First-principles data

At the r2SCAN level, LaPdP (space group P6_3/mmc) shows a ρ_calc of 7.24 g/cc, an E_hull (compound itself excluded from the hull) of -81 meV per atom, a cohesive energy of the solid of 5.25 eV per atom and a total DOS at the Fermi energy of 0.16 per eV per atom.
In experiments on MnFeO3 (bixbyite, Ia-3), the density is 4.945 g/cm³. At the r2SCAN+U level, MnFeO3 (space group Cc) shows a ρ_calc of 5.16 g/cc and an E_hull (compound itself excluded from the hull) of 32 meV per atom.
At the r2SCAN level, CaZn4O5 (space group Cm) shows a ρ_calc of 4.98 g/cc, an E_hull (compound itself excluded from the hull) of 71 meV per atom and a cohesive energy of the solid of 4.10 eV per atom.
In experiments on LaCoO3 (R-3c), the density is 7280 kg/m³ (298 K, from lattice constants). At the r2SCAN level, cubic LaCoO3 (space group Pm-3m) shows a ρ_calc of 7.31 g/cc and a cohesive energy of the solid of 5.91 eV per atom.
At the r2SCAN+rVV10 level, NaPrF4 (space group P3) shows a ρ_calc of 5.04 g/cc and an E_hull (compound itself excluded from the hull) of -3 meV per atom.
At the rev-vdW-DF2 level, MgPd3S6 (space group C2/m) shows a ρ_calc of 4.87 g/cc and an E_hull (compound itself excluded from the hull) of 81 meV per atom.
According to PBE, U2W3Si4 (space group P21/c) has a ρ_calc of 12.57 g/cc, an E_hull (compound itself excluded from the hull) of -35 meV per atom, a cohesive energy of the solid of 6.53 eV per atom and a total DOS at the Fermi energy of 1.27 per eV per atom.
At the r2SCAN level, HfPt2CdSb2 (space group I-42d) shows a ρ_calc of 11.71 g/cc, a cohesive energy of the solid of 4.72 eV per atom and a total DOS at the Fermi energy of 0.028 per eV per atom.
Measurements on TlTmTe2 (R-3m) find a density of 7.58 g/cm³ (α-NaFeO2 type, X-ray density). According to r2SCAN+rVV10, TlTmTe2 (space group R-3m) has a ρ_calc of 7.81 g/cc and an E_hull (compound itself excluded from the hull) of -51 meV per atom.
According to vdW-DF3-opt2, ilmenite-type magnesium metastannate has a ρ_calc of 5.54 g/cc and an E_hull (compound itself excluded from the hull) of 3 meV per atom.
According to r2SCAN+rVV10, K3As7 (space group P-1) has a ρ_calc of 3.37 g/cc, an E_hull (compound itself excluded from the hull) of 15 meV per atom and a cohesive energy of the solid of 2.85 eV per atom.
At the PBE level, Cs3Mn4Te6 (space group F222) shows a ρ_calc of 4.91 g/cc, an E_hull (compound itself excluded from the hull) of 57 meV per atom, a cohesive energy of the solid of 3.02 eV per atom and a total DOS at the Fermi energy of 0.47 per eV per atom.
According to r2SCAN, SrPdZn (space group Pnma) has a ρ_calc of 6.46 g/cc, a cohesive energy of the solid of 3.02 eV per atom and a total DOS at the Fermi energy of 0.37 per eV per atom.
According to r2SCAN+D4, 1T-Lu2CCl2 has a ρ_calc of 7.05 g/cc and an E_hull (compound itself excluded from the hull) of -51 meV per atom.
According to r2SCAN, CuSe2 (space group R-3m) has a ρ_calc of 5.92 g/cc, a cohesive energy of the solid of 3.09 eV per atom and a total DOS at the Fermi energy of 0.457 per eV per atom.
According to r2SCAN, Sc2Cl3 (space group P6322) has a ρ_calc of 3.23 g/cc, an E_hull (compound itself excluded from the hull) of 139 meV per atom, a cohesive energy of the solid of 4.28 eV per atom and a total DOS at the Fermi energy of 0.18 per eV per atom.